DFT results

Q: What does r2SCAN meta-GGA give for tricalcium disilicate (Ca<sub>3</sub>Si<sub>2</sub>O<sub>7</sub>) [Ima2] (remark: signs depend on the cell's orientation)?
A: The r<sub>33</sub> is -0.70 pm/V, the r<sub>23</sub> is 0.46 pm/V, the r<sub>42</sub> is 0.42 pm/V, the r<sub>13</sub> is 0.06 pm/V and the r<sub>51</sub> is 0.02 pm/V.

Task: estimate the r2SCAN meta-GGA result for Ca<sub>3</sub>Al<sub>2</sub>(SeO<sub>3</sub>)<sub>6</sub> [R-3c].
Answer: vib. free energy (50 K) 71 meV atom⁻¹, vib. free energy (100 K) 70 meV atom⁻¹, vib. free energy (200 K) 61 meV atom⁻¹, vib. free energy (298 K) 44 meV atom⁻¹, vib. free energy (600 K) -40 meV atom⁻¹ and vib. free energy (1000 K) -207 meV atom⁻¹

Task: estimate the r2SCAN+rVV10 result for MnFeSe<sub>4</sub> [P2/m].
Answer: average net Bader charge per Mn atom 1.13 e, average net Bader charge per Fe atom 0.88 e and average net Bader charge per Se atom -0.50 e

Q: What does HSE06 + spin-orbit coupling give for p-type transport in Li<sub>7</sub>TaO<sub>6</sub> [R3]?
A: The maximum PF/τ at 300 K is 6.5 ×10¹⁰ W/(m K² s), the maximum PF/τ at 600 K is 17 ×10¹⁰ W/(m K² s) and the maximum PF/τ at 900 K is 21 ×10¹⁰ W/(m K² s).